Computed values

We ran r²SCAN+SOC on CoNiZnGa [F-43m] and found that its orbital moments (spins along c, Co) is 0.046 μB and its orbital moments (spins along a, Co) is 0.050 μB.
When FeAt₂ [Ibam] is calculated with r²SCAN+SOC, the orbital moments (spins along c, Fe) is 0.191 μB, the orbital moments (spins along c, At) is 0.009 μB, the orbital moments (spins along [1 0.81 0], Fe) is 0.115 μB and the orbital moments (spins along [1 0.81 0], At) is 0.010 μB.